{"formula": "LaCo2In9", "sg": "P6/mmm, no. 191", "xc": "DFT-r2SCAN", "mean Bader basin volume (La) [Å³]": 29.5, "mean Bader basin volume (Co) [Å³]": 15.0, "mean Bader basin volume (In) [Å³]": 23.7}
{"formula": "Sc4Mg5Zr", "sg": "P4/mmm, no. 123", "xc": "DFT-r2SCAN", "mean Bader basin volume (Sc) [Å³]": 18.0, "mean Bader basin volume (Mg) [Å³]": 22.3, "mean Bader basin volume (Zr) [Å³]": 45.8}
{"formula": "Sc2Cu3", "sg": "Cmce", "xc": "DFT-r2SCAN", "mean Bader basin volume (Sc) [Å³]": 12.2, "mean Bader basin volume (Cu) [Å³]": 19.0}
{"formula": "La5ScMg6", "sg": "Cmmm", "xc": "DFT-r2SCAN", "mean Bader basin volume (La) [Å³]": 32.6, "mean Bader basin volume (Sc) [Å³]": 21.1, "mean Bader basin volume (Mg) [Å³]": 29.5}
{"formula": "Ti3Nb3Au", "sg": "P-1, no. 2", "xc": "DFT-r2SCAN", "mean Bader basin volume (Ti) [Å³]": 12.2, "mean Bader basin volume (Nb) [Å³]": 19.5, "mean Bader basin volume (Au) [Å³]": 25.4}
{"formula": "Rh2Pt6Zn", "sg": "P4_2/mnm, no. 136", "xc": "DFT-r2SCAN", "mean Bader basin volume (Rh) [Å³]": 13.7, "mean Bader basin volume (Pt) [Å³]": 15.9, "mean Bader basin volume (Zn) [Å³]": 9.6}
{"formula": "BaSrCeCrO6", "sg": "P1, no. 1", "xc": "r²SCAN+U", "mean Bader basin volume (Ba) [Å³]": 21.7, "mean Bader basin volume (Sr) [Å³]": 17.1, "mean Bader basin volume (Ce) [Å³]": 14.8, "mean Bader basin volume (Cr) [Å³]": 6.8, "mean Bader basin volume (O) [Å³]": 13.3}
{"formula": "Y3MgIn4Te8", "sg": "R-3m, no. 166", "xc": "r²SCAN+rVV10", "mean Bader basin volume (Y) [Å³]": 16.6, "mean Bader basin volume (Mg) [Å³]": 7.2, "mean Bader basin volume (In) [Å³]": 27.4, "mean Bader basin volume (Te) [Å³]": 42.9}
{"formula": "Pd15ZnBi4", "sg": "P4/mmm, no. 123", "xc": "DFT-r2SCAN", "mean Bader basin volume (Pd) [Å³]": 16.5, "mean Bader basin volume (Zn) [Å³]": 11.7, "mean Bader basin volume (Bi) [Å³]": 18.6}
{"formula": "TaNb2Te2Se4", "sg": "P3m1", "xc": "r²SCAN+rVV10", "mean Bader basin volume (Ta) [Å³]": 15.6, "mean Bader basin volume (Nb) [Å³]": 14.2, "mean Bader basin volume (Te) [Å³]": 32.8, "mean Bader basin volume (Se) [Å³]": 28.5}
{"formula": "Cu2ZrTe3", "sg": "P2_1/m, no. 11", "xc": "r²SCAN+rVV10", "mean Bader basin volume (Cu) [Å³]": 14.4, "mean Bader basin volume (Zr) [Å³]": 14.8, "mean Bader basin volume (Te) [Å³]": 37.3}
{"formula": "Ta5Ru6Rh", "sg": "Immm, no. 71", "xc": "DFT-r2SCAN", "mean Bader basin volume (Ta) [Å³]": 12.9, "mean Bader basin volume (Ru) [Å³]": 17.4, "mean Bader basin volume (Rh) [Å³]": 16.3}
{"formula": "hexagonal GaTe", "sg": "P6_3/mmc, no. 194", "xc": "r²SCAN+rVV10", "mean Bader basin volume (Ga) [Å³]": 20.0, "mean Bader basin volume (Te) [Å³]": 40.9}
{"formula": "hexagonal BaFeO3", "xc": "r²SCAN+U", "mean Bader basin volume (Ba) [Å³]": 20.9, "mean Bader basin volume (Fe) [Å³]": 6.9, "mean Bader basin volume (O) [Å³]": 12.1}
{"formula": "ReCl5", "sg": "P2_1/c, no. 14", "xc": "r²SCAN+rVV10", "mean Bader basin volume (Re) [Å³]": 12.6, "mean Bader basin volume (Cl) [Å³]": 26.7}
{"formula": "MgZrPd2Ga2", "sg": "P-3m1, no. 164", "xc": "DFT-r2SCAN", "mean Bader basin volume (Mg) [Å³]": 5.8, "mean Bader basin volume (Zr) [Å³]": 14.7, "mean Bader basin volume (Pd) [Å³]": 22.9, "mean Bader basin volume (Ga) [Å³]": 17.4}
{"formula": "Ba2AuSb3", "sg": "Fmmm, no. 69", "xc": "r²SCAN+rVV10", "mean Bader basin volume (Ba) [Å³]": 29.1, "mean Bader basin volume (Au) [Å³]": 31.7, "mean Bader basin volume (Sb) [Å³]": 37.6}
{"formula": "Ca3ZrNb2N6", "sg": "C2/m, no. 12", "xc": "DFT-r2SCAN", "mean Bader basin volume (Ca) [Å³]": 11.3, "mean Bader basin volume (Zr) [Å³]": 10.9, "mean Bader basin volume (Nb) [Å³]": 10.9, "mean Bader basin volume (N) [Å³]": 13.8}
{"formula": "cubic Na3Sb", "sg": "Fm-3m", "xc": "r²SCAN+rVV10", "mean Bader basin volume (Na) [Å³]": 11.0, "mean Bader basin volume (Sb) [Å³]": 69.3}
{"formula": "MgCrAu14", "sg": "P4/mmm, no. 123", "xc": "DFT-r2SCAN", "mean Bader basin volume (Mg) [Å³]": 5.5, "mean Bader basin volume (Cr) [Å³]": 11.3, "mean Bader basin volume (Au) [Å³]": 18.6}
{"formula": "Hf2TiB2", "sg": "Immm", "xc": "DFT-r2SCAN", "mean Bader basin volume (Hf) [Å³]": 14.8, "mean Bader basin volume (Ti) [Å³]": 12.1, "mean Bader basin volume (B) [Å³]": 13.7}
{"formula": "Y8PdCu2", "sg": "C2/m, no. 12", "xc": "DFT-r2SCAN", "mean Bader basin volume (Y) [Å³]": 22.0, "mean Bader basin volume (Pd) [Å³]": 42.1, "mean Bader basin volume (Cu) [Å³]": 35.4}
{"formula": "double perovskite Sr2NiTeO6", "sg": "C2/m, no. 12", "xc": "r²SCAN+U", "mean Bader basin volume (Sr) [Å³]": 15.7, "mean Bader basin volume (Ni) [Å³]": 8.6, "mean Bader basin volume (Te) [Å³]": 8.1, "mean Bader basin volume (O) [Å³]": 12.7}
{"formula": "Sc6Pd5Sn", "sg": "Cmmm, no. 65", "xc": "DFT-r2SCAN", "mean Bader basin volume (Sc) [Å³]": 11.2, "mean Bader basin volume (Pd) [Å³]": 25.7, "mean Bader basin volume (Sn) [Å³]": 28.1}
{"formula": "BaLaN4", "sg": "C2, no. 5", "xc": "DFT-r2SCAN", "mean Bader basin volume (Ba) [Å³]": 24.1, "mean Bader basin volume (La) [Å³]": 20.3, "mean Bader basin volume (N) [Å³]": 13.4}
{"formula": "SrCuScSe3", "sg": "P21/m", "xc": "DFT-r2SCAN", "mean Bader basin volume (Sr) [Å³]": 19.2, "mean Bader basin volume (Cu) [Å³]": 13.5, "mean Bader basin volume (Sc) [Å³]": 10.8, "mean Bader basin volume (Se) [Å³]": 32.6}
{"formula": "SrMg2Si2", "sg": "P2_1/m, no. 11", "xc": "DFT-r2SCAN", "mean Bader basin volume (Sr) [Å³]": 20.5, "mean Bader basin volume (Mg) [Å³]": 7.3, "mean Bader basin volume (Si) [Å³]": 39.6}
{"formula": "ScTi2P", "sg": "Cmcm, no. 63", "xc": "DFT-r2SCAN", "mean Bader basin volume (Sc) [Å³]": 12.4, "mean Bader basin volume (Ti) [Å³]": 16.4, "mean Bader basin volume (P) [Å³]": 23.2}
{"formula": "PdCu5", "sg": "Amm2, no. 38", "xc": "DFT-r2SCAN", "mean Bader basin volume (Pd) [Å³]": 15.2, "mean Bader basin volume (Cu) [Å³]": 11.5}
{"formula": "Ti2TaFe3", "sg": "P4/mmm, no. 123", "xc": "DFT-r2SCAN", "mean Bader basin volume (Ti) [Å³]": 9.9, "mean Bader basin volume (Ta) [Å³]": 14.3, "mean Bader basin volume (Fe) [Å³]": 15.7}
{"formula": "NbSe3", "sg": "P2_1/m, no. 11", "xc": "r²SCAN+rVV10", "mean Bader basin volume (Nb) [Å³]": 13.0, "mean Bader basin volume (Se) [Å³]": 24.1}
{"formula": "Sc2Mg2Hf", "sg": "I4/mmm, no. 139", "xc": "DFT-r2SCAN", "mean Bader basin volume (Sc) [Å³]": 15.9, "mean Bader basin volume (Mg) [Å³]": 24.9, "mean Bader basin volume (Hf) [Å³]": 34.2}